Computed values

Formula  Space group  Case  Method  Remark  Result
β-AlH$_{4}$Li (001) surface  -  t$_{film}$ = 10.4 Å  r2SCAN  -  surface electron affinity (EA) 2.02 eV
Cu$_{4}$NiPt$_{2}$  P1  -  r2SCAN  -  minimum Cu–Cu interatomic distance 2.50 angstrom; Ni–Pt nearest-neighbor distance 2.53 angstrom; Pt–Cu nearest-neighbor distance 2.54 angstrom
Ir2Zn2Ga  P4/mbm  -  r2SCAN  -  volume-specific absorption cross-section σ$_{abs}$/V of a small sphere in H₂O (400–700 nm) 17 μm²/μm³; volume-specific absorption cross-section σ$_{abs}$/V of a small sphere in H₂O (700–1350 nm) 2.8 μm²/μm³
Cr$_{3}$O$_{12}$Tl$_{2}$  Pbcn  -  r2SCAN  -  n(Tl 6s) per atom summed over filled states 0.7; mean energy of the filled thallium 6s states measured from the valence band edge -5.46 eV; n(Tl 6p) per atom summed over filled states 0.6; mean energy of the filled thallium 6p states measured from the valence band edge -3.48 eV; n(Cr 3d) per atom summed over filled states 3.9; mean energy of the filled chromium 3d states measured from the valence band edge -3.43 eV
AuYZn$_{4}$  Cmcm  -  r2SCAN  -  ħω_p 4.97 eV; rms Fermi velocity ⟨v_F²⟩^(1/2) 5.93 ×10⁵ m/s; ρλ 12.7 ×10⁻¹⁶ Ω m²; minimum unscreened plasma frequency 4.12 eV; max. plasma freq. 6.14 eV; figure of merit ρλ along the optimal transport axis 8.72 ×10⁻¹⁶ Ω m²
BaCl$_{5}$Ni  Immm  -  r2SCAN+U+rVV10  -  energy above the convex hull 115 meV per atom; mass density 3.64 g/cc
Ba$_{2}$Se$_{5}$Ti  P2$_{1}$/c  -  r2SCAN+rVV10  -  elastic shear modulus 21.0 GPa; Young's modulus E 53.5 GPa; Poisson ratio 0.27; mass density 5.19 g/cc; B 38.8 GPa; A$_{U}$ 0.57
SeTe$_{2}$  P$\bar{3}$m1  -  r2SCAN+rVV10  -  real relative permittivity (n² − k²) at 633 nm -40; imaginary part of the dielectric constant at a wavelength of 633 nm 7.3
Ir$_{2}$TiZr$_{2}$  Immm  -  r2SCAN  -  volume-specific absorption cross-section σ$_{abs}$/V of a small sphere in H₂O (400–700 nm) 12 μm²/μm³; volume-specific absorption cross-section σ$_{abs}$/V of a small sphere in H₂O (700–1350 nm) 5.4 μm²/μm³
P63/mmc Cd(0001) on Fd-3m Si(111)  -  -  r2SCAN+rVV10  -  shortest film–substrate distance 2.63 angstrom
Ag$_{4}$BaCu$_{3}$F$_{12}$  Im$\bar{3}$  -  r2SCAN+U  -  J$_{s}$ 0.12 T
K$_{2}$RbSe$_{4}$V  I$\bar{4}$2m  -  r2SCAN+rVV10  -  effective hole mass parallel to the ab plane 1.3 m0; hole effective mass along the c axis 1.2 m0
Pnma sodium magnesium fluoride (010)/P6$_{3}$/mmc molybdenum disulfide (0001) stack  -  -  r2SCAN+rVV10 with HSE06 band edges  -  E$_{v}$(NaMgF$_{3}$) - E$_{v}$(MoS$_{2}$) -4.01 eV; E$_{c}$(NaMgF$_{3}$) - E$_{c}$(MoS$_{2}$) 4.15 eV
Si$_{0.6}$Nb$_{0.4}$O$_{2.2}$ on 4H-SiC  -  -  r2SCAN  a learned potential made the glass  density ρ of the insulating film 2.787 g/cc; optical dielectric constant of the insulator 2.722
Cl$_{8}$Fe$_{2}$KTl  C2/m  -  r2SCAN+U+rVV10  -  effective electron mass at 19° to the [101] direction 35 m0; effective electron mass at 17° to the [10$\bar{1}$] direction 47 m0
GaIr$_{3}$La$_{3}$  Cmcm  -  r2SCAN  -  ρλ figure of merit along the worst transport axis 63.3 ×10⁻¹⁶ Ω m²
Sr2YSnN3  P21/m  -  r2SCAN  -  formation energy per atom -1.05 eV atom⁻¹
AsBa$_{8}$Pt$_{3}$  R$\bar{3}$m  -  r2SCAN+rVV10  -  B$_{0}$ 16 GPa
CuKSe$_{3}$Zr (001) surface  Cmcm  half a layer of KCuSe termination above Se, from the bulk band edges  r2SCAN  -  VBM depth below vacuum 4.50 eV
AgPt$_{2}$Sn$_{4}$  R$\bar{3}$m  -  r2SCAN  -  computed band-gap energy 0.00 eV
Cl$_{5}$HgRbZn  C2/c  -  r2SCAN+rVV10  -  n(Rb 4p) per atom summed over filled states 6.0; mean energy of the filled rubidium 4p states measured from the valence band edge -8.46 eV; n(Hg 5d) per atom summed over filled states 10; mean energy of the filled mercury 5d states measured from the valence band edge -5.21 eV; n(Zn 3d) per atom summed over filled states 10; mean energy of the filled zinc 3d states measured from the valence band edge -4.94 eV
Pd2GaBi  Pmmn  -  r2SCAN  -  average net Bader charge per Pd atom -0.48 e; average net Bader charge per Ga atom 0.55 e; average net Bader charge per Bi atom 0.41 e
BaO$_{8}$V$_{2}$Zn$_{2}$ (10$\bar{1}$1) surface  P$\bar{3}$  O termination above Zn  r2SCAN  -  filled surface-state position with respect to the VB maximum 0.22 eV; mean in-plane tensile surface stress 0.3 N/m
Sr2Ag3InSn4  P-4m2  -  r2SCAN  -  reflectivity (450 nm) 52 %; reflectivity (550 nm) 54 %; reflectivity (633 nm) 50 %; reflectivity (650 nm) 50 %
NiSc2TiO6  R3  -  r2SCAN+U  -  hydrostatic pressure coefficient of the energy gap -2.5 meV/GPa; computed V(dE_g/dV) 0.47 eV; computed volume deformation potential of the minimum direct band gap 0.68 eV; d(log moment)/d(log volume) 0.04; B 186 GPa
ordered Hf$_{0.75}$Ti$_{0.25}$O$_{2}$  P$\bar{1}$  Hf vacancy (V$_{Hf}$), Wyck. 2i, x/a = 0.22, y/b = 0.29, z/c = 0.48  r2SCAN with HSE06 band edges  -  no. of unpaired electrons for defect charge -4 0.00
Ca$_{2}$O$_{8}$Zr$_{3}$  C2/m  Cl on the O site (Cl$_{O}$), Wyck. 4i, x/a = 0.4, y/b = 0, z/c = 0.57  r2SCAN with HSE06 band edges  further charges may be stable  300 K emission peak width (FWHM) for capture of a VBM hole by the 0 charge state 0.68 eV
Fd$\bar{3}$m silicon (111) covered by Fm$\bar{3}$m calcium fluoride (111)  -  -  r2SCAN+rVV10  -  shortest film–substrate distance 3.35 angstrom
LiNaS  F$\bar{4}$3m  -  PET-MAD-S 1.6+D3(BJ) (machine-learned potential)  -  wavenumber of the lowest-lying optical phonon at the Brillouin zone centre (negative if imaginary) 255.0 cm^-1
Cu4Se5S  Pmmn  -  r2SCAN  -  V/N 19.3 A^3/atom
MgPdTe  F$\bar{4}$3m  -  r2SCAN  -  electronic density of states at the Fermi level N(E$_{F}$) 0.032 per eV per atom
CoMn$_{3}$ (101) surface  I4/mmm  Mn termination above Mn, Mn, Mn and Co  r2SCAN  -  WF 3.94 eV